Within HSEsol, Mg2SiSe4 (#62) is found to have a net magnetic moment of 0.00 μB/formula unit.
Within r²SCAN+rVV10, BPS4 (#82) is found to have a net magnetic moment of 0.00 μB/formula unit.
Within DFT-r2SCAN, Ti6MoAl5 intermetallic (#65) is found to have a net magnetic moment of 1.60 μB/formula unit.
TiCu7 intermetallic (#225) was studied in optB86b-vdW, where its net magnetic moment equals 0.67 μB/formula unit.
Within DFT-r2SCAN, Co2VSn intermetallic (#225) is found to have a net magnetic moment of 3.0 μB/formula unit.
Within DFT-r2SCAN, FeAg3F7 (iron silver fluoride) (#65) (remark: other calculations of this phase find no net moment) is found to have a net magnetic moment of 4.00 μB/formula unit.
Within DFT-PBEsol, Cu3Au-type PtNi3 is found to have a net magnetic moment of 2.31 μB/formula unit.
Within DFT-r2SCAN, Rb2NiP2O7 (#8) (remark: another spin order may be lower) is found to have a net magnetic moment of 2.00 μB/formula unit.